Simulation summary

[HSE06 + spin-orbit coupling] interface of Si0.5625Ge0.4375 with Si0.875Ge0.125 on a (001) Si substrate: electron barrier from the first layer into the second = -0.117 eV, hole barrier from the first layer into the second = 0.322 eV, computed first layer's gap = 0.816 eV, computed second layer's gap = 1.022 eV
[r2SCAN + spin-orbit coupling] tetragonal AgCuCdSnSe4 in No. 82, conduction electrons (remark: The undoped crystal's own electrons and holes change the coefficient by 10 μV/K or more up to 10¹⁸ per cm³ at 300 K, up to 10¹⁹ at 600 K and up to 10¹⁹ at 900 K, and the second set's often at heavier doping and lower temperature too. Those values hang on the gap, and on giving electrons and holes the same relaxation time. r2SCAN usually makes a gap too narrow. HSE06 gives these bands a gap of 0.56 eV): highest power factor over relaxation time (300 K) = 1.4 ×10¹⁰ W/(m K² s), highest power factor over relaxation time (600 K) = 7.0 ×10¹⁰ W/(m K² s), highest power factor over relaxation time (900 K) = 16 ×10¹⁰ W/(m K² s)
[DFT-r2SCAN] orthorhombic Ba3H5I in No. 63: computed least direct gap with spin-orbit coupling = 3.16 eV
[DFT-r2SCAN] B19 MoRh: highest mode slope = 2.2 cm-1/GPa, highest mode Gruneisen parameter = 2.94, least Gruneisen parameter of modes from 50 cm-1 = 1.34, bulk modulus = 286 GPa
[DFT-r2SCAN] orthorhombic W3MoC4 in No. 35: lattice constant a = 5.663 Å, lattice constant b = 5.821 Å, lattice constant c = 5.046 Å, density = 13.89 g/cm³, mean distance to the nearest neighbour = 2.195 Å
[DFT-r2SCAN] Sc3CoNi2 in Cmmm: magnetic moment = 0.17 μB per atom
[DFT-PBEsol] trigonal Cd6STe5 in No. 164: shear modulus (Hill average) = 23.32 GPa, Young's modulus (Hill average) = 61.91 GPa, elastic constant C11 = 87.15 GPa, elastic constant C12 = 44.96 GPa, elastic constant C13 = 46.81 GPa, elastic constant C33 = 86.07 GPa
[r2SCAN with HSE06 band edges] stetindite (CeSiO4), aluminum-for-silicon substitution: zero phonon line (electron capture at charge 0) = 2.74 eV, relaxation energy (electron capture at charge 0) = 0.78 eV, mean phonon energy (electron capture at charge 0) = 50 meV, lower bound on the Huang Rhys factor (electron capture at charge 0) = 15.5, classical barrier to nonradiative capture (electron capture at charge 0) = 1.23 eV, emission peak if radiative (electron capture at charge 0) = 1.96 eV
[DFT-r2SCAN] hexagonal Sc2O2Te in No. 194: colour CIELAB (L*) = 61, colour CIELAB (a*) = 1, colour CIELAB (b*) = -1, colour CIELAB (C*) = 2
[r2SCAN+U] orthorhombic NiSO4 in No. 63: energy above hull = 0.0 meV/atom, density = 4.00 g/cm³; vs expt.: density 4.01 g/cm³ (orthorhombic (I), X-ray density, X-ray diffraction)
[DFT-r2SCAN] orthorhombic Zr3Ni4Ge4 in No. 71: states at the Fermi level = 0.28 per eV per atom
[DFT-r2SCAN] Zr3RhPtAuZn3 in P-6: unscreened plasma energy of free electrons = 3.23 eV, least unscreened plasma energy over polarisations = 2.48 eV, lowest plasmon = 13.56 eV, sunlight absorbed by an opaque piece = 42 %, daylight through a 10 nm film = 17 %, width of hyperbolic range = 0.00 eV
[DFT-r2SCAN] hexagonal Ba3In2Ga3 in No. 194: field gradient Vzz (In) = 7.53 ×10²¹ V/m², field gradient's asymmetry (In) = 0.00, quadrupole coupling size (In) = 141 MHz, highest NQR line (In) = 23.4 MHz, field gradient Vzz (Ga) = 2.18 ×10²¹ V/m², field gradient's asymmetry (Ga) = 0.12
[DFT-PBEsol] tetragonal Rb3CdH5 in No. 140, under biaxial strain of +2.4% in the (001) plane: volume = 21.2 Å³ per atom
[DFT-r2SCAN] BaNiAuGa2 in P4/nmm: width of hyperbolic range = 0.00 eV, mean interband ε2 from 800 to 2500 nm = 36
[DFT-r2SCAN] polarite (PdBi): mean Bader charge (Pd) = -0.42 e, mean Bader charge (Bi) = 0.42 e